Simulation summary

Formula  Space group  Case  Functional  Remark  Result
SnSi<sub>8</sub>C  R3m  -0.8% uniaxial deformation along [11-20]  LDA  -  D(E) averaged from about 0.2 eV below to about 0.2 eV above E<sub>F</sub> 0.114 states/eV per atom
CaRhNiSi<sub>2</sub>  I-4m2  neutral rhodium-on-silicon antisite (RhSi), 25-atom supercell, elemental reference states  HSE  doubtful: it includes the strain energy of another functional's geometry  formation enthalpy 1.21 eV
Cd3Hg2Zn3S8  P3m1  -  HSE  -  min. optical phonon freq. at Γ (imag. as negative) 19.28 cm^-1
Ba2CdSe3  Pnma  -  GGA-PBEsol  -  hydrogenic donor binding energy 18.4 meV; donor Bohr radius 28.0 angstrom; static relative permittivity ε<sub>r</sub> screening a point charge 13.9